Computed values

| crystal | symmetry | measured | method | result |
|---|---|---|---|---|
| Zn4B6O13 | I-43m | refractive index = 1.7464 (at 589 nm) | r²SCAN | powder SHG coefficient 0.72 pm/V; maximum SHG coefficient d for parallel pump and harmonic polarizations 0.98 pm/V; refraction index 1.764; Miller's ratio 0.076 pm/V |
| Zn2GeSe4 | I-42m | - | r²SCAN | powder SHG coefficient 35.8 pm/V; maximum SHG coefficient d for parallel pump and harmonic polarizations 48.9 pm/V; Miller's ratio 0.193 pm/V |
| Ba4SbPO | I4mm | - | r²SCAN | powder SHG coefficient 17.5 pm/V; maximum SHG coefficient d for parallel pump and harmonic polarizations 34.0 pm/V; Miller's ratio 0.062 pm/V |
| CuCdAlS3 | Cm | - | r²SCAN | powder SHG coefficient 18.4 pm/V; maximum SHG coefficient d for parallel pump and harmonic polarizations 29.7 pm/V; Miller's ratio 0.142 pm/V |